DFT results

According to r²SCAN, La8Co3Au2 (C2/m, no. 12) has an energy above the hull (EAH) of 114 meV/atom, a cohesive energy of 4.25 eV atom⁻¹, a total density of states (TDOS) at E_F of 0.94 per eV per atom, a bare electronic specific heat coefficient γ of 29.0 mJ/(mol K²), a crystal density of 6.88 g/cm³ and a formation energy E_f calculated with spin–orbit coupling (SOC) of -0.217 eV atom⁻¹. According to r²SCAN, HoRh3B2 (P6/mmm) has an energy above the hull (EAH) of 0.0 meV/atom, a total density of states (TDOS) at E_F of 0.35 per eV per atom, a bare electronic specific heat coefficient γ of 4.98 mJ/(mol K²) and a crystal density of 10.56 g/cm³.